Computed values

GdOAt (P4/nmm) / r2SCAN+rVV10 / mean electron effective mass: 8.50 m_e